Calculated properties

lutetium bismuth oxide LuBi3O6 (space group R-3) / r²SCAN / unit-cell volume (hexagonal axes) 1013 Å³ / number of formula units Z 6
NbCd3 intermetallic (space group Pm-3m) / HSE06 / unit-cell volume (Z = 1) 78.33 Å³ / volume per atom 19.58 Å³
WMoN2 (space group P-3m1) / PBE (remark: doubtful: the cells may differ in a second way, such as a distortion that only some of them made, so their differences needn't come from the stated change) / unit-cell volume (4 atoms) 40.54 Å³
ZrGe2SiO8 (space group Pmmm) / r²SCAN / unit-cell volume (12 atoms) 119.4 Å³ / volume per atom 9.946 Å³